{"compound": "CsBa₂CoO₄", "space_group": "Cmcm", "method": "r2SCAN+U", "minimum Co–O interatomic distance [angstrom]": 1.80, "minimum Ba–O interatomic distance [angstrom]": 2.62, "minimum Cs–O interatomic distance [angstrom]": 3.35}
{"compound": "Ti2GaSi3", "space_group": "Amm2", "method": "r²SCAN", "shortest Si–Si distance [angstrom]": 2.41, "minimum Ga–Si interatomic distance [angstrom]": 2.53, "minimum Ti–Si interatomic distance [angstrom]": 2.59}
{"compound": "RbPbPrBr₆", "space_group": "P3̄1c", "method": "r2SCAN+rVV10", "minimum Pr–Br interatomic distance [angstrom]": 2.92, "minimum Pb–Br interatomic distance [angstrom]": 3.02, "minimum Rb–Br interatomic distance [angstrom]": 3.38}
{"compound": "Fr₂P₂S₆", "space_group": "Immm", "method": "r2SCAN+rVV10", "minimum P–S interatomic distance [angstrom]": 1.97, "minimum Fr–S interatomic distance [angstrom]": 3.67}
{"compound": "SmAuAs₂", "space_group": "Cmce", "method": "r²SCAN", "shortest As–As distance [angstrom]": 2.53, "minimum Au–As interatomic distance [angstrom]": 2.75, "minimum Sm–As interatomic distance [angstrom]": 2.98}
{"compound": "NaSrAlF₆", "space_group": "Pna2₁", "method": "r²SCAN", "minimum Al–F interatomic distance [angstrom]": 1.79, "minimum Na–F interatomic distance [angstrom]": 2.23, "minimum Sr–F interatomic distance [angstrom]": 2.45}
{"compound": "BaCo₆S₈", "space_group": "R3̄", "method": "r²SCAN", "minimum Co–S interatomic distance [angstrom]": 2.17, "minimum Ba–S interatomic distance [angstrom]": 2.99}
{"compound": "AgZn₃", "space_group": "Pmm2", "method": "r²SCAN", "shortest Zn–Zn distance [angstrom]": 2.69, "minimum Ag–Zn interatomic distance [angstrom]": 2.72}
{"compound": "K₂AcPaTe₄", "space_group": "P2/m", "method": "r2SCAN+rVV10", "minimum Pa–Te interatomic distance [angstrom]": 3.19, "minimum Ac–Te interatomic distance [angstrom]": 3.31, "minimum K–Te interatomic distance [angstrom]": 3.46}
{"compound": "Rb₄KPu₃O₁₂", "space_group": "Im3̄m", "method": "r²SCAN", "minimum Pu–O interatomic distance [angstrom]": 1.83, "minimum K–O interatomic distance [angstrom]": 2.54, "minimum Rb–O interatomic distance [angstrom]": 3.09}
{"compound": "Ba₅Bi₂O₂", "space_group": "C2/m", "method": "r2SCAN+rVV10", "minimum Ba–O interatomic distance [angstrom]": 2.50, "minimum Ba–Bi interatomic distance [angstrom]": 3.52}
{"compound": "CaEu2Te3", "space_group": "P-3m1", "method": "r2SCAN+rVV10", "minimum Ca–Te interatomic distance [angstrom]": 3.19, "minimum Eu–Te interatomic distance [angstrom]": 3.25}
{"compound": "CsRb₂SrCl₅", "space_group": "Immm", "method": "r2SCAN+rVV10", "minimum Sr–Cl interatomic distance [angstrom]": 2.73, "minimum Rb–Cl interatomic distance [angstrom]": 3.19, "minimum Cs–Cl interatomic distance [angstrom]": 3.85}
{"compound": "Fe4Pd15Sn", "space_group": "P4/mmm", "method": "r²SCAN", "minimum Fe–Pd interatomic distance [angstrom]": 2.71, "shortest Pd–Pd distance [angstrom]": 2.72, "minimum Pd–Sn interatomic distance [angstrom]": 2.76}
{"compound": "Sr3Pt2Ga4", "space_group": "C2/m", "method": "r²SCAN", "minimum Pt–Ga interatomic distance [angstrom]": 2.50, "minimum Sr–Ga interatomic distance [angstrom]": 3.26}
{"compound": "Na2CeNpCl8", "space_group": "P-1", "method": "r2SCAN+U", "minimum Ce–Cl interatomic distance [angstrom]": 2.71, "minimum Np–Cl interatomic distance [angstrom]": 2.71, "minimum Na–Cl interatomic distance [angstrom]": 2.79}
{"compound": "V₄InGaN₂", "space_group": "P6̄m2", "method": "r²SCAN", "minimum V–N interatomic distance [angstrom]": 2.00, "minimum V–Ga interatomic distance [angstrom]": 2.70, "minimum V–In interatomic distance [angstrom]": 2.92}
{"compound": "Ag₂SF", "space_group": "Imma", "method": "r²SCAN", "minimum Ag–F interatomic distance [angstrom]": 2.28, "minimum Ag–S interatomic distance [angstrom]": 2.51}
{"compound": "MgNiPdAl", "space_group": "F-43m", "method": "r²SCAN", "minimum Mg–Ni interatomic distance [angstrom]": 2.61, "minimum Mg–Pd interatomic distance [angstrom]": 2.61, "minimum Ni–Al interatomic distance [angstrom]": 2.61}
{"compound": "Si(SO₄)₂", "space_group": "C2/m", "method": "r2SCAN+rVV10", "minimum S–O interatomic distance [angstrom]": 1.41, "minimum Si–O interatomic distance [angstrom]": 1.77}
{"compound": "MgAg₄Sn", "space_group": "Cmmm", "method": "r²SCAN", "shortest Ag–Ag distance [angstrom]": 2.87, "minimum Mg–Ag interatomic distance [angstrom]": 2.92, "minimum Ag–Sn interatomic distance [angstrom]": 2.94}
{"compound": "PdAg₅Au₆", "space_group": "C2/m", "method": "r²SCAN", "minimum Ag–Au interatomic distance [angstrom]": 2.87, "shortest Au–Au distance [angstrom]": 2.87, "minimum Pd–Au interatomic distance [angstrom]": 2.87, "shortest Ag–Ag distance [angstrom]": 2.88}
{"compound": "Rb₂Li₂PdO₄", "space_group": "C2/m", "method": "r²SCAN", "minimum Li–O interatomic distance [angstrom]": 1.83, "minimum Pd–O interatomic distance [angstrom]": 2.08, "minimum Rb–O interatomic distance [angstrom]": 2.81}
{"compound": "KTl2BiI6", "space_group": "R3", "method": "r2SCAN+rVV10", "minimum Bi–I interatomic distance [angstrom]": 3.08, "minimum K–I interatomic distance [angstrom]": 3.38, "minimum Tl–I interatomic distance [angstrom]": 3.46}